Simulation summary

Ba2Sn3Sb6 (Pnma)
functional: r²SCAN+rVV10
conduction-band effective mass: 0.35 m0

SnS2, sheet, -2.4% biaxial strain in its plane
functional: GLLB-SC
conduction-band effective mass: 0.39 m0

SnMgSSe, 2D sheet, in-plane εxx = εyy = +0.75%
functional: r2SCAN
conduction-band effective mass: 0.22 m0

BaS2O6 (R3)
functional: r²SCAN+D3(BJ)
conduction-band effective mass: 0.86 m0

Rb4Br3F (P2/c)
functional: r²SCAN+rVV10
conduction-band effective mass: 0.41 m0

Rb2NaNF6 (Fm-3m)
functional: HSE06
conduction-band effective mass: 1.40 m0

K2NaGaAs2 (potassium sodium gallium arsenide) (Ibam)
functional: r²SCAN+rVV10
conduction-band effective mass: 0.21 m0

Cs3NbCl7 (cesium niobium chloride) (P4/mbm)
functional: r²SCAN+rVV10
conduction-band effective mass: 3.00 m0

AgZnF4 (P21/c)
functional: r2SCAN
conduction-band effective mass: 12.00 m0

EuNi2V2O8 (europium nickel vanadium oxide) (R-3)
functional: r²SCAN+U
conduction-band effective mass: 6.20 m0

KBa2ReO6 (potassium barium rhenium oxide) (P21/c)
functional: r2SCAN
conduction-band effective mass: 1.40 m0

CH7P7O4 (Pc)
functional: r²SCAN+D3(BJ)-ATM
conduction-band effective mass: 2.55 m0

Mg3Cd2HgSe6 (magnesium cadmium mercury selenide) (P3m1), under 4 GPa
functional: LDA
conduction-band effective mass: 0.10 m0

K2NaH2F (Cmcm)
functional: PBEsol
conduction-band effective mass: 0.93 m0

Sn2Se3 (tin sesquiselenide) (Cc)
functional: r²SCAN+rVV10
conduction-band effective mass: 0.65 m0

Rb3PtH5 (rubidium platinum hydride) (P4/mbm)
functional: r2SCAN
conduction-band effective mass: 1.10 m0